C2H2Cl4 (P21/c) by r2SCAN+rVV10 (remark: doubtful) => CBM effective mass 7.91 m_0
BaInO3 (Pm-3m) by DFT (r2SCAN) => lattice parameter a 4.223 Å, theoretical density 6.616 g/cm³, mean NN distance 2.287 Å
RbPuO3 (Pm-3m) by r2SCAN+U => Rb 4p PDOS per atom integrated over occupied states 5.9, centroid of the occupied Rb 4p PDOS (E_VBM = 0) -8.94 eV, Pu 6d PDOS per atom integrated over occupied states 1.6, centroid of the occupied Pu 6d PDOS (E_VBM = 0) -2.98 eV, Pu 5f PDOS per atom integrated over occupied states 4.6, centroid of the occupied Pu 5f PDOS (E_VBM = 0) -1.85 eV
K4P3 (Cmcm), electrons as charge carriers by r2SCAN + spin-orbit coupling (remark: The undoped crystal's own electrons and holes change the coefficient by 10 μV/K or more up to 10²⁰ per cm³ at 300 K, up to 10²¹ at 600 K and up to 10²¹ at 900 K, and the second set's often at heavier doping and lower temperature too. Those values, of which some even have their sign reversed, hang on the overlap, and on giving electrons and holes the same relaxation time. r2SCAN can close a real gap. HSE06 gives these bands no gap) => absolute Seebeck coefficient S(T = 600 K) at doping level N = 1e+20 cm⁻³ 3 uV/K, absolute Seebeck coefficient S(T = 600 K) at doping level N = 1e+21 cm⁻³ 6 uV/K
orthorhombic La4O4Se3(100) on top of orthorhombic CsO(011) by r2SCAN+rVV10 with HSE06 band edges => hole barrier from La4O4Se3 into CsO -0.63 eV, electron barrier from CsO into La4O4Se3 -1.63 eV
trirutile MgSb2O6(001) on tetragonal BaS3(001), fit 2 by r2SCAN+rVV10 => work of separation (WoS) 1.28 J/m^2, shortest interatomic distance across the interface 1.59 Å, dipole-induced potential shift at the interface 0.492 eV
Ti2VCN2 (Cm) by DFT (LDA) => net magnetic moment μ 0.0 μ_B/atom
Fe4AlSi3 (P4/mmm) by DFT (r2SCAN) => heat of formation -0.3 eV atom⁻¹